With r2SCAN+rVV10, we obtain for CaY₂Te₄ (Imma) (at 300 K) a single-grain lattice thermal conductivity κl (a axis, 100 nm grain) of 2.6 W/m-K, a lattice thermal conductivity along the b axis within a single 100 nm grain of 1.8 W/m-K and a lattice contribution to the thermal conductivity along c within one grain of size 100 nm of 2.3 W/m-K.
With DFT-r2SCAN, we obtain for BaCa₂Y₆O₁₂ (P-6) (at 600 K) a single-grain lattice thermal conductivity κl (a axis, 100 nm grain) of 1.3 W/m-K, a lattice thermal conductivity along the b axis within a single 100 nm grain of 1.3 W/m-K and a lattice contribution to the thermal conductivity along c within one grain of size 100 nm of 2.8 W/m-K.
Calculations on La₂WO₆ (P2₁2₁2₁) (at 600 K) with DFT-r2SCAN yield a single-grain lattice thermal conductivity κl (a axis, 100 nm grain) of 1.4 W/m-K, a lattice thermal conductivity along the b axis within a single 100 nm grain of 1.3 W/m-K and a lattice contribution to the thermal conductivity along c within one grain of size 100 nm of 1.3 W/m-K.
With DFT-r2SCAN, we obtain for LaCuO₂ (P6₃/mmc) (at 600 K) a single-grain lattice thermal conductivity κl (a axis, 100 nm grain) of 3.4 W/m-K, a lattice thermal conductivity along the b axis within a single 100 nm grain of 3.4 W/m-K and a lattice contribution to the thermal conductivity along c within one grain of size 100 nm of 3.9 W/m-K.
With r2SCAN+U+rVV10, we obtain for K₄MnBr₆ (R-3c) (at 300 K) a single-grain lattice thermal conductivity κl (a axis, 100 nm grain) of 0.41 W/m-K, a lattice thermal conductivity along the b axis within a single 100 nm grain of 0.41 W/m-K and a lattice contribution to the thermal conductivity along c within one grain of size 100 nm of 0.58 W/m-K.
Calculations on Na4SnS4 (P-421c) (at 300 K) with DFT-r2SCAN yield a single-grain lattice thermal conductivity κl (a axis, 100 nm grain) of 0.90 W/m-K, a lattice thermal conductivity along the b axis within a single 100 nm grain of 0.90 W/m-K and a lattice contribution to the thermal conductivity along c within one grain of size 100 nm of 0.99 W/m-K.
With r2SCAN+rVV10, we obtain for Ba₈SrSb₆ (R-3) (at 600 K) a single-grain lattice thermal conductivity κl (a axis, 100 nm grain) of 0.46 W/m-K, a lattice thermal conductivity along the b axis within a single 100 nm grain of 0.46 W/m-K and a lattice contribution to the thermal conductivity along c within one grain of size 100 nm of 0.42 W/m-K.
Calculations on Rb₄La₃CeSe₈ (R-3m) (at 300 K) with r2SCAN+rVV10 yield a single-grain lattice thermal conductivity κl (a axis, 100 nm grain) of 2.8 W/m-K, a lattice thermal conductivity along the b axis within a single 100 nm grain of 2.8 W/m-K and a lattice contribution to the thermal conductivity along c within one grain of size 100 nm of 1.4 W/m-K.
With DFT-r2SCAN, we obtain for monoclinic libethenite (copper hydroxyphosphate) (at 300 K) a single-grain lattice thermal conductivity κl (a axis, 100 nm grain) of 1.1 W/m-K and a lattice contribution to the thermal conductivity along c within one grain of size 100 nm of 1.3 W/m-K.
Calculations on IrSbSe₄ (C2/m) (at 600 K) with r2SCAN+rVV10 yield a single-grain lattice thermal conductivity κl (a axis, 100 nm grain) of 2.0 W/m-K, a lattice thermal conductivity along the b axis within a single 100 nm grain of 8.7 W/m-K and a lattice contribution to the thermal conductivity along c within one grain of size 100 nm of 7.4 W/m-K.
With DFT-r2SCAN, we obtain for Cu₂GaAlSe₄ (I-4) (at 600 K) a single-grain lattice thermal conductivity κl (a axis, 100 nm grain) of 1.6 W/m-K, a lattice thermal conductivity along the b axis within a single 100 nm grain of 1.6 W/m-K and a lattice contribution to the thermal conductivity along c within one grain of size 100 nm of 1.5 W/m-K.
Calculations on rhabdophane-type cerium phosphate (at 600 K) with r2SCAN+U yield a single-grain lattice thermal conductivity κl (a axis, 100 nm grain) of 1.5 W/m-K, a lattice thermal conductivity along the b axis within a single 100 nm grain of 1.5 W/m-K and a lattice contribution to the thermal conductivity along c within one grain of size 100 nm of 2.4 W/m-K.
With DFT-r2SCAN, we obtain for FePt₂O₆ (P-31m) (at 300 K) (remark: metallic, and in good metals electrons carry most of the heat; the lattice part leaves out scattering by electrons, so may be too high) a single-grain lattice thermal conductivity κl (a axis, 100 nm grain) of 8.5 W/m-K, a lattice thermal conductivity along the b axis within a single 100 nm grain of 8.5 W/m-K and a lattice contribution to the thermal conductivity along c within one grain of size 100 nm of 4.5 W/m-K.
Calculations on LaCrO3 (R-3c) (at 300 K) with r2SCAN+U yield a single-grain lattice thermal conductivity κl (a axis, 100 nm grain) of 3.0 W/m-K, a lattice thermal conductivity along the b axis within a single 100 nm grain of 3.0 W/m-K and a lattice contribution to the thermal conductivity along c within one grain of size 100 nm of 4.2 W/m-K.
With DFT-r2SCAN, we obtain for Ba2Nb2O7 (Cmc21) (at 300 K) a single-grain lattice thermal conductivity κl (a axis, 100 nm grain) of 3.8 W/m-K, a lattice thermal conductivity along the b axis within a single 100 nm grain of 0.87 W/m-K and a lattice contribution to the thermal conductivity along c within one grain of size 100 nm of 1.8 W/m-K.
Calculations on Cd2UO5 (C2/c) (at 300 K) with DFT-r2SCAN yield a single-grain lattice thermal conductivity κl (a axis, 100 nm grain) of 1.5 W/m-K, a lattice thermal conductivity along the b axis within a single 100 nm grain of 1.3 W/m-K and a lattice contribution to the thermal conductivity along c within one grain of size 100 nm of 1.1 W/m-K.